Calculated properties

1. Fe2MnRu6Nb3 in Immm: r2SCAN cell volume V (24 atoms) 351.6 Å³